Computed values

Formula  Symmetry  System  Method  Remark  Result
BaFe$_{2}$Se$_{4}$  I4/m  -  r2SCAN  -  n-type DOS effective mass 6.4 mₑ; effective density of states for electrons at room temperature 4.1e+20 cm⁻³; energy offset of the next same-spin conduction band 0.06 eV; hole eff. mass 1.5 mₑ; valence-band density-of-states effective mass 6.1 mₑ; effective density of states in the valence band at room temperature 3.8e+20 cm⁻³
lead zirconate titanate 50/50  I4mm  (1 1 0) face, top layer Pb$_{2}$O$_{2}$, then ZrTiO$_{4}$, from the bulk band edges  HSE06  -  surface electron affinity (EA) 2.0 eV
MgCdZn$_{2}$S$_{4}$  I-42m  T/K = 300  r2SCAN  -  phonon frequency at 50% of cumulative κ$_{lat}$ (grain size 100 nm) 53 cm-1; phonon frequency at 90% of cumulative κ$_{lat}$ (grain size 100 nm) 131 cm-1
P63/mmc AgAlO2(10-10) on P-4m2 CdZnTe2(112) [zincblende (110)]  -  -  r2SCAN+rVV10  -  interfacial work of separation 0.63 J m⁻²; smallest cross-interface atomic separation 1.91 Å; interface dipole potential -0.52 eV
BaBi$_{2}$  Fd-3m  -  BLYP  doubtful  total-energy difference E − E_P21/m 162.4 meV/atom
SrMgCu$_{2}$Ag$_{2}$  P-3m1  -  PET-OMAD-S (machine-learned potential)  -  polycrystalline shear modulus in the Voigt-Reuss-Hill approximation 21.66 GPa; E$_{VRH}$ 57.57 GPa; elastic tensor component C$_{11}$ 108.7 GPa; elastic tensor component C$_{12}$ 64.53 GPa; elastic tensor component C$_{13}$ 27.80 GPa; elastic tensor component C$_{33}$ 73.12 GPa
La(OH)Se  P21/m  -  r2SCAN shifted to the HSE06 gap  -  RI (λ = 589 nm, ⊥ ab plane) 2.21; index of refraction along b at a wavelength of 589 nm 2.24; refractive index along the a axis at 589 nm 2.50
HfSnF$_{6}$  P2/c  -  r2SCAN+rVV10  -  valence-band density-of-states effective mass 1.7 mₑ; effective density of states in the valence band at room temperature 5.8e+19 cm⁻³; energy offset between the first and second valence bands 0.40 eV
GdP$_{5}$  P2$_{1}$/m  -  r2SCAN  -  ΔE$_{hull}$ 0.0 meV/atom; atomisation energy per atom 4.13 eV per atom; calculated density 4.17 g cm⁻³
Cs$_{3}$C$_{14}$  C2/m  -  r2SCAN  -  formation energy per atom 0.0 eV per atom
SrSc2S4  Pnma  electrons  HSE06 + spin-orbit coupling  -  Seebeck coefficient at room temperature and a carrier concentration of 1e+18 cm⁻³ -444 uV/K; Seebeck coefficient at room temperature and a carrier concentration of 1e+19 cm⁻³ -251 uV/K; Seebeck coefficient at room temperature and a carrier concentration of 1e+20 cm⁻³ -92 uV/K; Seebeck coefficient at room temperature and a carrier concentration of 1e+21 cm⁻³ -26 uV/K
Bi2ZnO4  C2/m  -  r2SCAN + spin-orbit coupling  -  Seebeck coefficient along the most conductive principal axis at 900 K without doping -654 uV/K; intrinsic Seebeck coefficient along the second most conductive axis at 900 K -361 uV/K; Seebeck coeff. (intrinsic, 3rd most conductive direction, 900 K) -835 uV/K
YRu$_{2}$GeSi  I4mm  -  MACE-MPA-0 (machine-learned potential)  -  frequency of the lowest Γ-point optical mode (negative values denote imaginary frequencies) 100.5 cm-1
RbCoNp$_{2}$S$_{4}$  Cmcm  neptunium-237 Mössbauer spectra  r2SCAN  -  Np Mössbauer isomer shift with respect to NpAl$_{2}$ 23 mm/s
Sr$_{2}$Ca$_{3}$Sb$_{4}$  P2$_{1}$/c  T/K = 600  r2SCAN+rVV10  -  lattice thermal conductivity 0.49 W/mK; k$_{L}$ (no isotope scattering) 0.49 W/mK; κ$_{L}$ at 100 nm grain size 0.44 W/mK; lattice thermal diffusivity α$_{L}$ 0.38 mm²/s; C$_{V}$/V 1.29 MJ/(m³ K); anharmonic phonon line width in % of frequency (heat-capacity-weighted average) 5.2
Cs$_{2}$MnSnTe$_{4}$  Fddd  -  r2SCAN+rVV10  -  magnitude of m$_{s}$(Mn) with SOC 4.37 Bohr magnetons